DFT results

Crystal	Symmetry	Case	Theory	Remark	Result
Ca2Pd4AgSn3	P-4m2	-	DFT-r2SCAN	-	permittivity at 633 nm (ε1) -10; permittivity at 633 nm (ε2) 9.0
Na4TiO4	P-1	-	DFT-r2SCAN	-	rms displacement at 298 K (Na, a) 0.112 Å; rms displacement at 298 K (Na, b) 0.110 Å; rms displacement at 298 K (Na, c) 0.114 Å; rms displacement at 298 K (Ti, a) 0.077 Å; rms displacement at 298 K (Ti, b) 0.076 Å; rms displacement at 298 K (Ti, c) 0.083 Å
monoclinic TiSnTaS6	Cm	atomically thin sheet, 1L	rVV10	-	cleavage energy 0.40 J/m²
TlYbS2	P63/mmc	on the lattice of CsYbS2	DFT-r2SCAN	-	bulk modulus 31 GPa
film of Nb(110) on MoN(10−10)	-	-	r²SCAN+rVV10	this method failed its lab check	work of separation 4.18 J/m²; work of adhesion (at most twice the metal's surface energy) 4.18 J/m²; contact angle 47 degrees
monoclinic Bi2Sn3S8	C2/m	-	r²SCAN+rVV10	-	field gradient Vzz (Bi) -18.5 ×10²¹ V/m²; field gradient's asymmetry (Bi) 0.95; quadrupole coupling size (Bi) 189 MHz; highest NQR line (Bi) 29.1 MHz
orthorhombic ScSi	Pnma	(100)-oriented surface, outermost layer Sc, subsurface Si	DFT-r2SCAN	-	outer atoms move out from slab middle (Sc) -0.27 Å
orthorhombic RuSb	Pnma	(001)-oriented surface, outermost layer Sb, subsurface Ru	DFT-r2SCAN	-	work function 4.62 eV